VNi3P in P4/nmm
functional: r²SCAN+rVV10
cell volume V: 110.3 Å³
number of formula units Z: 2

Bi3 Se6 Te1 in P2₁/m
functional: r²SCAN+rVV10
cell volume V: 606.6 Å³
number of atoms in the cell: 20
volume per atom: 30.33 Å³

C1 N1 Ta1 Ti1 in Pmn2₁
functional: MACE-MPA-0 (machine-learned potential)
cell volume V: 82.24 Å³
number of atoms in the cell: 8
volume per atom: 10.28 Å³

Ag1 Li7 O4 in Cm
functional: rev-vdW-DF2
cell volume V: 226.2 Å³
number of atoms in the cell: 24

Fe2 Rb1 Se3 in Cmcm
functional: r²SCAN+rVV10
cell volume V (Z = 4): 621.8 Å³
volume per atom: 25.91 Å³

Fe1 H6 Mg2 in Fm3̄m
functional: GGA-PBEsol
cell volume V (Z = 4): 254.4 Å³

La1 Pd2 Y1 in P4/mmm
functional: PET-OMat-S (machine-learned potential)
cell volume V (4 atoms): 93.19 Å³

Ir2 Sc1 Si2 in Pbcm
functional: r²SCAN
cell volume V (Z = 4): 298.2 Å³
volume per atom: 14.91 Å³

BeCd2Zn5Te8 in R3m
functional: HSE06
cell volume V (hexagonal axes): 1425 Å³
number of formula units Z: 3

Co3 Fe1 Mn1 Ni3 in Cccm
functional: GGA-PBEsol
cell volume V (Z = 4): 338.7 Å³

Bi1 In2 P1 in R3m
functional: HSE03
cell volume V (hexagonal axes): 762.2 Å³
number of formula units Z: 6

L12 Fe₃Al
functional: EAM (force field)
cell volume V: 53.44 Å³
number of formula units Z: 1

K1 Pb2 Rb3 Zn2 in Pm
functional: PET-OMat-S (machine-learned potential)
cell volume V: 333.6 Å³
number of formula units Z: 1

Mo1 P3 Ta1 W1 in R3
functional: SevenNet-0 (machine-learned potential)
cell volume V (hexagonal axes, 18 atoms): 269.3 Å³

Al1 O4 P1 in P2₁
functional: GGA-PBEsol
cell volume V (12 atoms): 188.9 Å³

cubic GaN
functional: GGA-PBE
cell volume V (Z = 4): 94.15 Å³